Simulation summary

1. Rb₂BaP₂O₆ in C2/m: r²SCAN conventional cell volume (22 atoms) 396.4 Å³, volume per atom 18.02 Å³
2. YGa₄ in P2₁/m: r²SCAN conventional cell volume (Z = 2) 196.0 Å³
3. beta-bismuth tetratitanate: HSE06 conventional cell volume (Z = 2) 412.4 Å³
4. WSBr4 in P-1: rev-vdW-DF2 conventional cell volume 344.1 Å³, number of formula units Z 2